With DFT-LDA, we obtain for orthorhombic Al3AsBiP in Imm2, #44 a unit cell volume (Z = 2) of 287.8 Å³ and a volume per atom of 23.99 Å³.

With r²SCAN, we obtain for ZnPt(CN)6 in Fm-3m a unit cell volume (Z = 4) of 1180 Å³.

With HSE, we obtain for GeSi3HBr in P21/m a unit cell volume of 303.8 Å³ and a number of formula units Z of 2.

With r²SCAN, we obtain for monoclinic trilead diarsenate (Pb3(AsO4)2) in P2_1/c, #14 a unit cell volume (26 atoms) of 400.4 Å³.

With PET-OMAD-S (machine-learned potential), we obtain for tetragonal ordered Zr0.5Ti0.5O2 in P-4m2, #115 a unit cell volume (6 atoms) of 62.32 Å³ and a volume per atom of 10.39 Å³.

With r²SCAN, we obtain for monoclinic In2S3SeZn in P2_1/m, #11 a unit cell volume (14 atoms) of 343.8 Å³.

With GGA-PBEsol, we obtain for GeSiO4 in Pmn21 a unit cell volume of 103.7 Å³, a number of formula units Z of 2 and a volume per atom of 8.638 Å³.

With r²SCAN, we obtain for CoPd2PtS6 in R-3 a unit cell volume (hexagonal axes, Z = 3) of 515.4 Å³.

With r2SCAN+rVV10, we obtain for rhombohedral Be3O8P2 in R3m, #160 a unit cell volume (hexagonal axes, Z = 3) of 467.2 Å³.

With GGA-PBEsol, we obtain for trigonal ordered TaW4.5Mo0.5 in P-3m1, #164 a unit cell volume of 191.0 Å³, a number of atoms in the cell of 12 and a volume per atom of 15.92 Å³.

With r²SCAN, we obtain for orthorhombic Ag2RaS4Sn in Ama2, #40 a unit cell volume of 861.8 Å³, a number of formula units Z of 4 and a volume per atom of 26.93 Å³.

With r2SCAN+rVV10, we obtain for SrCa2Zn2Si2 in R-3m a unit cell volume (hexagonal axes, Z = 3) of 546.4 Å³.

With GGA-PBEsol, we obtain for trigonal BaIr2O6 in P-31m, #162 a unit cell volume of 133.4 Å³ and a number of formula units Z of 1.

Calculations on trigonal Ba3Nb2O9Sr in P-3m1, #164 with HSE yield a unit cell volume (Z = 1) of 234.5 Å³.

With r²SCAN, we obtain for tetragonal AlRhZn2 in I-4m2, #119 a unit cell volume of 109.1 Å³ and a number of atoms in the cell of 8.

Calculations on trigonal GeSiSn2 in P3m1, #156 with PET-OMat-S (machine-learned potential) yield a unit cell volume of 115.9 Å³, a number of formula units Z of 1 and a volume per atom of 28.98 Å³.

With HSE, we obtain for Zn3Sc2Os in P4/mmm a unit cell volume (Z = 1) of 101.6 Å³ and a volume per atom of 16.93 Å³.

With r2SCAN+U, we obtain for monoclinic Br4Cs2F2U in C2/m, #12 a unit cell volume (18 atoms) of 617.0 Å³.

With HSE, we obtain for K2Pb(SO4)2 in R-3m a unit cell volume (hexagonal axes) of 561.2 Å³ and a number of atoms in the cell of 39.

With r2SCAN+rVV10, we obtain for cubic AgRhY4 in F-43m, #216 a unit cell volume (Z = 16) of 2422 Å³ and a volume per atom of 25.23 Å³.

With HSE, we obtain for Cu2LaYS4 in I-4m2 a unit cell volume (16 atoms) of 331.8 Å³.

Calculations on rhombohedral O12TiV4 in R-3, #148 with r2SCAN+U yield a unit cell volume (hexagonal axes, Z = 6) of 1581 Å³.

Calculations on monoclinic AsLa4P2Se in P2/m, #10 with GGA-PBEsol yield a unit cell volume of 218.3 Å³ and a number of atoms in the cell of 8.

With r²SCAN, we obtain for orthorhombic CrIrNi2 in Imma, #74 a unit cell volume of 194.4 Å³, a number of formula units Z of 4 and a volume per atom of 12.15 Å³.

With B3LYP, we obtain for rhombohedral CdInPS in R3m, #160 a unit cell volume (hexagonal axes) of 321.1 Å³ and a number of atoms in the cell of 12.

With r2SCAN+U, we obtain for Hf2TiO5 in Pnma a unit cell volume of 414.4 Å³ and a number of atoms in the cell of 32.

With GGA-PBEsol, we obtain for La2Co2RhNi in C2/m a unit cell volume of 193.7 Å³, a number of formula units Z of 2 and a volume per atom of 16.14 Å³.

Calculations on monoclinic N2PbSiZr4 in P2/m, #10 with r²SCAN yield a unit cell volume (Z = 1) of 135.8 Å³.

With r²SCAN, we obtain for tetragonal Cu4GaSr2Zn3 in P-4m2, #115 a unit cell volume (10 atoms) of 187.0 Å³.

Calculations on rhombohedral Ag2Te3 in R-3m, #166 with optPBE-vdW yield a unit cell volume (hexagonal axes) of 402.9 Å³ and a number of formula units Z of 3.

Calculations on La3GaP4 in Pnma with r2SCAN+rVV10 yield a unit cell volume (32 atoms) of 799.4 Å³.

Calculations on trigonal GePb3Sn2 in P3m1, #156 with r²SCAN yield a unit cell volume of 218.7 Å³ and a number of atoms in the cell of 6.